LiB6C (space group Amm2, #38) was studied in diffusion Monte Carlo on cohesion (with LDA's fixed nodes), where its cohesive energy by diffusion Monte Carlo equals 5.94 eV per atom.

Within diffusion Monte Carlo on cohesion (with LDA's fixed nodes), Ca5Si2N6 (space group C2/m, #12) is found to have a cohesive energy by diffusion Monte Carlo of 4.952 eV per atom.

Al2AsP (space group P-4m2, #115) was studied in diffusion Monte Carlo on cohesion (with LDA's fixed nodes), where its cohesive energy by diffusion Monte Carlo equals 4.01 eV per atom.

Within diffusion Monte Carlo on cohesion (with LDA's fixed nodes), Cs12BaI14 (space group R-3, #148) is found to have a cohesive energy by diffusion Monte Carlo of 2.88 eV per atom.